Computed values

## B₂CoO₆Rh (R-3, rhombohedral)
r²SCAN results
total magnetic moment: 0.00 μB/formula unit

## FeTa₃W₂ (P4/mmm, tetragonal)
r²SCAN results
net moment per formula unit: 0.00 μB

## AlMnNiRu (F-43m, cubic)
HSE results
net magnetic moment per formula unit: 4.34 μB

## Fe₂IKO₆ (R3, rhombohedral)
PBEsol+SOC results
net magnetic moment per formula unit: 0.00 μB

## Ca₂O₄V (Cmce, orthorhombic)
r2SCAN+U results
remark: the magnetic order is undecided
total magnetic moment: 0.00 μB/formula unit

## IrTe₂ (iridium ditelluride) (Pnnm, orthorhombic)
r2SCAN+rVV10 results
total magnetic moment: 0.00 μB per formula unit

## AmAs₂K₃S₈ (C2/c, monoclinic)
r2SCAN+rVV10 results
total magnetic moment: 6.00 μB/formula unit

## Ga₃O₆Rh (R3, rhombohedral)
HSEsol results
net magnetic moment: 0.00 μB per formula unit